First-principles data

Ga2InCa5 (space group Fmmm), neutral interstitial indium, 32-atom cell by r2SCAN+SOC → DOS within ~0.4 eV of EF 0.647 states/eV per atom
Fe5Ge2 (space group R-3m) by r2SCAN → maximum atomic magnetic moment μ_max 2.73 μ_B, magnetization 1.69 T, magnitude of the spin polarisation P at the Fermi energy 30 %, min(E_non-FM) − EFM 53 meV per magnetic atom
AlInMgS4 (space group I-4) by AFQMC on cohesion (against r2SCAN+rVV10) → ΔE_coh (AFQMC − DFT) -0.05 eV/atom
ZnSrBaAs2 (space group Cmc21), holes in the valence band by HSE06 + SOC → Seebeck coefficient (1e+18 cm⁻³ doping, 900 K) 605 μV/K, Seebeck coefficient (1e+19 cm⁻³ doping, 900 K) 418 μV/K, Seebeck coefficient (1e+20 cm⁻³ doping, 900 K) 234 μV/K, Seebeck coefficient (1e+21 cm⁻³ doping, 900 K) 92 μV/K
LiFr2SbAt6 (space group Fm-3m) by r2SCAN+rVV10 → Vzz at the Fr nucleus 0.00 ×10²¹ V/m², Vzz at the Li nucleus 0.00 ×10²¹ V/m², Vzz at the Sb nucleus 0.00 ×10²¹ V/m², Vzz at the At nucleus 98.5 ×10²¹ V/m², EFG asymmetry (At) 0.00
SnRu4Hf3 (space group Pmmm) by r2SCAN → 5d-projected local density of states at the Fermi level per eV per hafnium atom 0.059, 4d-projected local density of states at the Fermi level per eV per ruthenium atom 0.049, 5s-projected local density of states at the Fermi level per eV per tin atom 0.005, 5p-projected local density of states at the Fermi level per eV per tin atom 0.032
SnMg4Se6 (space group Cc), selenium vacancy defect, site 4a at 0.12 0.27 0.29 by r2SCAN+rVV10 with HSE06 band edges (remark: further charges may be stable) → transition level (+2/0) above Ev 0.65 eV, transition level (+2/0) below Ec 2.03 eV
Ni6Ru3WMo2 (space group C2/m), -3.6% biaxial strain in the (001) plane by r2SCAN → lattice parameter a 8.808 Å, b lattice parameter 4.950 Å, c-axis length 6.533 Å, ρ_calc 12.03 g/cm³, mean NN distance 2.474 Å, minimum first-shell distance around Ru 2.475 Å
FeInReO6 (space group P-421m) by r2SCAN → ρ_calc 7.35 g/cm³, decomposition energy (negative if stable) 71 meV/atom, crystal binding energy relative to isolated atoms 5.21 eV/atom
Bi2SnCa (space group P4/mmm) by r2SCAN+rVV10 → formation energy per atom -0.4 eV/atom
InTl4Br7 (space group C2/m) by r2SCAN+rVV10 → average QTAIM atomic volume of Tl 33.4 Å³, average QTAIM atomic volume of In 14.9 Å³, average QTAIM atomic volume of Br 35.8 Å³
ordered Ta0.5Nb1.5Ru (space group Cmmm) by r2SCAN → small-sphere absorption in water over the 400–700 nm range 9.2 μm²/μm³, small-sphere absorption in water over the 700–1350 nm range 2.7 μm²/μm³